r²SCAN shifted to the HSE06 gap predicts that Na3Sc2NpS6 (space group C2/m) has a long-wavelength index of refraction of 2.38, an ion-clamped dielectric constant of 5.66, an index of refraction n for 589 nm light of 2.89, an optical anisotropy Δn in the long-wavelength limit of 0.330, a birefringence Δn at 589 nm of 1.011 and a direct absorption onset at α = 1 μm⁻¹ of 1.94 eV.

r²SCAN shifted to the HSE06 gap predicts that AgSc(SeO4)2 (space group C2/m) has a long-wavelength index of refraction of 1.77, an ion-clamped dielectric constant of 3.14, an index of refraction n for 589 nm light of 1.80, an optical anisotropy Δn in the long-wavelength limit of 0.046, a birefringence Δn at 589 nm of 0.050 and an Abbe number (νd) of 39.

r²SCAN+rVV10 shifted to the HSE06 gap gives Rb2CeI4Cl2 (space group C2/m) a long-wavelength index of refraction of 2.02, an ion-clamped dielectric constant of 4.10, an index of refraction n for 589 nm light of 2.50, an optical anisotropy Δn in the long-wavelength limit of 0.199, a birefringence Δn at 589 nm of 0.733 and a direct absorption onset at α = 1 μm⁻¹ of 2.11 eV.

r²SCAN+rVV10 shifted to the HSE06 gap gives ordered K2.5Na0.5OBr (space group Amm2) a long-wavelength index of refraction of 1.66, an ion-clamped dielectric constant of 2.74, an index of refraction n for 589 nm light of 1.71, an optical anisotropy Δn in the long-wavelength limit of 0.001, a birefringence Δn at 589 nm of 0.001 and a direct absorption onset at α = 1 μm⁻¹ of 2.56 eV.

r²SCAN+rVV10 shifted to the HSE06 gap predicts that C10H9Cl2HgN3 (space group P-1) has a long-wavelength index of refraction of 1.90, an ion-clamped dielectric constant of 3.60, an index of refraction n for 589 nm light of 1.97, an optical anisotropy Δn in the long-wavelength limit of 0.433, a birefringence Δn at 589 nm of 0.519 and an Abbe number (νd) of 15.

r²SCAN+rVV10 shifted to the HSE06 gap predicts that C3H6N10O (space group P21/c) has a long-wavelength index of refraction of 1.93, an ion-clamped dielectric constant of 3.71, an index of refraction n for 589 nm light of 2.12, an optical anisotropy Δn in the long-wavelength limit of 0.713, a birefringence Δn at 589 nm of 0.991 and a direct absorption onset at α = 1 μm⁻¹ of 2.22 eV.

r²SCAN+U shifted to the HSE06 gap predicts that BaMnF5 (space group C2/c) has a long-wavelength index of refraction of 1.57, an ion-clamped dielectric constant of 2.46, an index of refraction n for 589 nm light of 1.58, an optical anisotropy Δn in the long-wavelength limit of 0.076, a birefringence Δn at 589 nm of 0.079 and an Abbe number (νd) of 60.

r²SCAN shifted to the HSE06 gap gives BaHfGeO5 (space group C2/c) a long-wavelength index of refraction of 1.85, an ion-clamped dielectric constant of 3.42, an index of refraction n for 589 nm light of 1.88, an optical anisotropy Δn in the long-wavelength limit of 0.056, a birefringence Δn at 589 nm of 0.061 and an Abbe number (νd) of 47.

r²SCAN shifted to the HSE06 gap gives KW2O5(AsO4) (space group P2_12_12_1) a long-wavelength index of refraction of 1.96, an ion-clamped dielectric constant of 3.84, an index of refraction n for 589 nm light of 2.02, an optical anisotropy Δn in the long-wavelength limit of 0.049, a birefringence Δn at 589 nm of 0.054 and an Abbe number (νd) of 22.

r²SCAN shifted to the HSE06 gap gives Be2(BO3)F (space group R-3c) a long-wavelength index of refraction of 1.47, an ion-clamped dielectric constant of 2.17, an index of refraction n for 589 nm light of 1.48, an optical anisotropy Δn in the long-wavelength limit of 0.072, a birefringence Δn at 589 nm of 0.074 and an Abbe number (νd) of 100.

r²SCAN+rVV10 shifted to the HSE06 gap gives SnHPO3 (space group Cc) a long-wavelength index of refraction of 1.87, an ion-clamped dielectric constant of 3.51, an index of refraction n for 589 nm light of 1.92, an optical anisotropy Δn in the long-wavelength limit of 0.050, a birefringence Δn at 589 nm of 0.062 and an Abbe number (νd) of 25.

r²SCAN shifted to the HSE06 gap predicts that AgPtO2 (space group P2/m) has a long-wavelength index of refraction of 2.81, an ion-clamped dielectric constant of 7.90, an index of refraction n for 589 nm light of 3.27, an optical anisotropy Δn in the long-wavelength limit of 0.192, a birefringence Δn at 589 nm of 0.309 and a direct absorption onset at α = 1 μm⁻¹ of 1.96 eV.

r²SCAN+rVV10 shifted to the HSE06 gap gives C13H13NO2S (space group P21) a long-wavelength index of refraction of 1.83, an ion-clamped dielectric constant of 3.35, an index of refraction n for 589 nm light of 1.90, an optical anisotropy Δn in the long-wavelength limit of 0.355, a birefringence Δn at 589 nm of 0.413 and an Abbe number (νd) of 14.

r²SCAN+rVV10 shifted to the HSE06 gap gives C20H36NiS8 (space group P-1) a long-wavelength index of refraction of 2.45, an ion-clamped dielectric constant of 6.02, an index of refraction n for 589 nm light of 1.78, an optical anisotropy Δn in the long-wavelength limit of 1.659, a birefringence Δn at 589 nm of 0.601 and a direct absorption onset at α = 1 μm⁻¹ of 0.85 eV.

r²SCAN+rVV10 shifted to the HSE06 gap predicts that ordered KSe0.5S2.5 (space group P1) has a long-wavelength index of refraction of 2.20, an ion-clamped dielectric constant of 4.85, an index of refraction n for 589 nm light of 2.55, an optical anisotropy Δn in the long-wavelength limit of 0.300, a birefringence Δn at 589 nm of 0.544 and a direct absorption onset at α = 1 μm⁻¹ of 2.33 eV.

r²SCAN shifted to the HSE06 gap predicts that monoclinic RbH2PO4 (space group P2_1/m) has a long-wavelength index of refraction of 1.51, an ion-clamped dielectric constant of 2.29, an index of refraction n for 589 nm light of 1.52, an optical anisotropy Δn in the long-wavelength limit of 0.040, a birefringence Δn at 589 nm of 0.041 and an Abbe number (νd) of 88. When RbH2PO4 (I-42d) is measured, the refractive index is 1.4767 (at 650 nm, along c).

r²SCAN shifted to the HSE06 gap gives Ba2NbMoN5 (space group Cmc2_1) a long-wavelength index of refraction of 2.60, an ion-clamped dielectric constant of 6.78, an index of refraction n for 589 nm light of 2.80, an optical anisotropy Δn in the long-wavelength limit of 0.315, a birefringence Δn at 589 nm of 0.448 and a direct absorption onset at α = 1 μm⁻¹ of 2.72 eV.

r²SCAN+rVV10 shifted to the HSE06 gap gives HgReO4 (space group P2_1/c) a long-wavelength index of refraction of 2.16, an ion-clamped dielectric constant of 4.66, an index of refraction n for 589 nm light of 2.25, an optical anisotropy Δn in the long-wavelength limit of 0.112, a birefringence Δn at 589 nm of 0.144 and an Abbe number (νd) of 16.

r²SCAN+U shifted to the HSE06 gap gives Sr3YCr2O8 (space group P1) a long-wavelength index of refraction of 2.17, an ion-clamped dielectric constant of 4.72, an index of refraction n for 589 nm light of 3.08, an optical anisotropy Δn in the long-wavelength limit of 0.374, a birefringence Δn at 589 nm of 2.284 and a direct absorption onset at α = 1 μm⁻¹ of 2.09 eV.

r²SCAN shifted to the HSE06 gap predicts that Cd2Ge3O8 (space group C2/m) has a long-wavelength index of refraction of 1.90, an ion-clamped dielectric constant of 3.60, an index of refraction n for 589 nm light of 1.93, an optical anisotropy Δn in the long-wavelength limit of 0.014, a birefringence Δn at 589 nm of 0.014 and an Abbe number (νd) of 40.

r²SCAN+U+rVV10 shifted to the HSE06 gap gives VICl (space group C2/m) a long-wavelength index of refraction of 2.00, an ion-clamped dielectric constant of 3.99, an index of refraction n for 589 nm light of 2.05, an optical anisotropy Δn in the long-wavelength limit of 0.058, a birefringence Δn at 589 nm of 0.066 and an Abbe number (νd) of 24.

r²SCAN shifted to the HSE06 gap predicts that RbMnOsO6 (space group P312) has a long-wavelength index of refraction of 2.32, an ion-clamped dielectric constant of 5.37, an index of refraction n for 589 nm light of 2.53, an optical anisotropy Δn in the long-wavelength limit of 0.361, a birefringence Δn at 589 nm of 0.524 and a direct absorption onset at α = 1 μm⁻¹ of 1.81 eV.

r²SCAN shifted to the HSE06 gap gives La4TiO4Se4 (space group C2/m) a long-wavelength index of refraction of 2.52, an ion-clamped dielectric constant of 6.34, an index of refraction n for 589 nm light of 3.01, an optical anisotropy Δn in the long-wavelength limit of 0.387, a birefringence Δn at 589 nm of 1.356 and a direct absorption onset at α = 1 μm⁻¹ of 1.54 eV.

r²SCAN shifted to the HSE06 gap gives La3FeWO6S3 (space group P6_3/m) a long-wavelength index of refraction of 2.60, an ion-clamped dielectric constant of 6.75, an index of refraction n for 589 nm light of 3.65, an optical anisotropy Δn in the long-wavelength limit of 0.329, a birefringence Δn at 589 nm of 2.115 and a direct absorption onset at α = 1 μm⁻¹ of 2.08 eV.